First-principles data

TM run on rhombohedral BaLa₂Ir (R3̄m), (0001)-plane biaxial strain: +1% (remark: doubtful) finished: mean Fermi speed = 2.858 10⁵ m/s
HSE06 run on tetragonal ordered InAs₀.₅P₀.₅ (P4/mmm), [001], [110] shear strain component = +0.75% (remark: doubtful) finished: mean Fermi speed = 7.865 10⁵ m/s
PBEsol run on cubic Ba₂SrNa (F4̄3m) (remark: doubtful) finished: mean Fermi speed = 2.479 10⁵ m/s
r²SCAN-L run on tetragonal Zr₂TiAu (P4/mmm), (100)-plane biaxial strain: +1.6% (remark: doubtful) finished: mean Fermi speed = 2.359 10⁵ m/s
optB86b-vdW run on Ir2ZnGa (P4/mmm) (remark: doubtful) finished: mean Fermi speed = 9.864 10⁵ m/s
r2SCAN run on rhombohedral ZnSi (R3̄m), fixed ZnAl cell (remark: doubtful) finished: mean Fermi speed = 11.30 10⁵ m/s